Computed values

formula & space group & system & theory & remark & result \\
\hline
AlTaO$_{4}$ & No. 109 & Ti substitutional on Ta & r2SCAN with HSE06 band edges & further charges may be stable & emission FWHM at 300 K for electron capture in charge state 0 0.77 eV \\
WMo$_{3}$Se$_{2}$S$_{6}$ & No. 187 & at 600 kelvin & r2SCAN+rVV10 & - & κ$_{L}$ 33 W m-1 K-1; κ$_{L}$ (isotopically pure) 37 W m-1 K-1; lattice thermal conductivity of a polycrystal with 100 nm grains 17 W m-1 K-1; lattice contribution to the thermal diffusivity 16 mm²/s; isochoric heat capacity per unit volume 2.13 MJ/(m³ K); heat-capacity-weighted anharmonic phonon linewidth as a percentage of frequency 0.48 \\
RbNaTl2Cl4 & P2/m & - & HSE06 hybrid DFT & - & computed band-gap energy 4.0 eV \\
TiPt$_{2}$Ga & No. 194 & - & HSE06 hybrid DFT & - & electronic DOS in a window of about ±0.2 eV centered on the Fermi energy 0.331 states/eV per atom; modulus of rigidity (Hill average) 59.94 GPa; Hill-averaged Young's modulus 163.7 GPa; single-crystal elastic constant C11 318.5 GPa; single-crystal elastic constant C12 156.7 GPa; single-crystal elastic constant C13 134.4 GPa \\
Hf$_{3}$ZrTi$_{4}$Mn$_{4}$Ru$_{4}$ & No. 215 & - & MACE-MPA-0 (machine-learned potential) & - & heat of formation -0.5 eV per atom \\
Ti$_{3}$PtO & No. 140 & - & r2SCAN meta-GGA & - & K$_{0}$ 194 GPa \\
CdTe/Hg$_{0.25}$Cd$_{0.75}$Te heterojunction on CdTe(001) & - & - & HSE06 with spin–orbit coupling & - & CBO (Hg$_{0.25}$Cd$_{0.75}$Te relative to CdTe) -0.328 eV; VBO (CdTe relative to Hg$_{0.25}$Cd$_{0.75}$Te) -0.134 eV; computed energy gap of CdTe 1.266 eV; computed energy gap of Hg$_{0.25}$Cd$_{0.75}$Te 0.805 eV \\
K$_{2}$NaPuF$_{8}$ & No. 139 & - & r2SCAN+U & - & K 3p PDOS per atom integrated over occupied states 6.0; occupied K 3p band center relative to the valence band maximum -9.21 eV; Pu 6d PDOS per atom integrated over occupied states 1.2; occupied Pu 6d band center relative to the valence band maximum -2.77 eV; Pu 5f PDOS per atom integrated over occupied states 4.4; occupied Pu 5f band center relative to the valence band maximum -1.17 eV \\